{"formula": "BaSrO2", "sg": "R-3m", "case": "lithium dopant on a strontium site (Li_Sr)", "xc": "r²SCAN with HSE06 band edges", "zero-phonon line for electron capture in charge state 0 [eV]": 3.19}
{"formula": "Bi3In5S12", "sg": "C2/m", "case": "nitrogen dopant on a sulfur site (N_S), Wyckoff 4i, at 0.19 0 0.35 in direct coordinates", "xc": "r²SCAN with HSE06 band edges", "remark": "further charges may be stable", "zero-phonon line for electron capture in charge state 0 [eV]": 1.54, "lattice relaxation energy for electron capture by the 0 charge state [eV]": 0.66, "average phonon energy ⟨ħω⟩ for electron trapping at a defect of charge 0 [meV]": 23, "Huang–Rhys factor (lower bound) for electron capture in the 0 charge state": 28.9, "classical energy barrier to non-radiative electron capture by the defect in charge state 0 [eV]": 0.29, "photoluminescence peak energy for radiative recombination of a conduction-band electron with the defect in charge state 0 [eV]": 0.88}
{"formula": "Lu2Ti4O11", "sg": "C2/c", "case": "O vacancy, site 8f at 0.13 0.2 0.95", "xc": "r²SCAN with HSE06 band edges", "remark": "further charges may be stable", "zero-phonon line (ZPL) for hole capture at q = +1 [eV]": 3.60, "mean phonon energy ħω for hole capture at q = +1 [meV]": 61, "luminescence band maximum for radiative capture of a hole by the defect with charge +1 [eV]": 2.43}
{"formula": "GaAs", "case": "platinum in an interstitial position (Pt_i)", "xc": "r²SCAN with HSE06 band edges", "remark": "further charges may be stable", "zero-phonon line for electron capture in charge state +1 [eV]": 1.10, "lattice relaxation energy for electron capture by the +1 charge state [eV]": 0.14, "average phonon energy ⟨ħω⟩ for electron trapping at a defect of charge +1 [meV]": 20, "Huang–Rhys factor (lower bound) for electron capture in the +1 charge state": 7.2, "classical energy barrier to non-radiative electron capture by the defect in charge state +1 [eV]": 1.59, "photoluminescence peak energy for radiative recombination of a conduction-band electron with the defect in charge state +1 [eV]": 0.96}
{"formula": "Hf3ZrO8", "sg": "P-1", "case": "vacancy on the hafnium sublattice (V_Hf), Wyckoff 2i, at 0.22 0.21 0.48 in direct coordinates", "xc": "r²SCAN with HSE06 band edges", "remark": "further charges may be stable", "zero-phonon line for electron capture in charge state -3 [eV]": 3.56, "lattice relaxation energy for electron capture by the -3 charge state [eV]": 1.47, "average phonon energy ⟨ħω⟩ for electron trapping at a defect of charge -3 [meV]": 57, "Huang–Rhys factor (lower bound) for electron capture in the -3 charge state": 25.9, "classical energy barrier to non-radiative electron capture by the defect in charge state -3 [eV]": 0.75, "photoluminescence peak energy for radiative recombination of a conduction-band electron with the defect in charge state -3 [eV]": 2.09}
{"formula": "Mg2GeSiN4", "sg": "Pmn21", "case": "carbon dopant on a nitrogen site (C_N), 4b (0.24, 0.81, 0.09)", "xc": "r²SCAN with HSE06 band edges", "remark": "further charges may be stable", "zero-phonon line for electron capture in charge state 0 [eV]": 2.12, "lattice relaxation energy for electron capture by the 0 charge state [eV]": 0.64, "average phonon energy ⟨ħω⟩ for electron trapping at a defect of charge 0 [meV]": 74, "Huang–Rhys factor (lower bound) for electron capture in the 0 charge state": 8.7, "classical energy barrier to non-radiative electron capture by the defect in charge state 0 [eV]": 0.85, "photoluminescence peak energy for radiative recombination of a conduction-band electron with the defect in charge state 0 [eV]": 1.47}
{"formula": "Mg5Se4S", "sg": "Immm", "case": "vacancy on the selenium sublattice (V_Se), Wyckoff position 4j (0.5, 0, 0.3)", "xc": "r²SCAN with HSE06 band edges", "remark": "further charges may be stable", "zero-phonon line (ZPL) for hole capture at q = +1 [eV]": 2.00, "lattice relaxation energy for hole capture by the +1 charge state [eV]": 0.77, "mean phonon energy ħω for hole capture at q = +1 [meV]": 29, "lower-bound estimate of the Huang–Rhys parameter S for hole trapping in charge state +1": 26.6, "classical hole capture barrier (q = +1) [eV]": 0.49, "luminescence band maximum for radiative capture of a hole by the defect with charge +1 [eV]": 1.23}
{"formula": "IrP2", "sg": "P21/c", "case": "vacancy on the phosphorus sublattice (V_P), 4e (0.34, 0.62, 0.13)", "xc": "r²SCAN with HSE06 band edges", "remark": "further charges may be stable", "zero-phonon line (ZPL) for hole capture at q = 0 [eV]": 0.66, "lattice relaxation energy for hole capture by the 0 charge state [eV]": 0.09, "luminescence band maximum for radiative capture of a hole by the defect with charge 0 [eV]": 0.57, "full width at half maximum of the emission band at 300 K for hole capture at charge 0 [eV]": 0.16}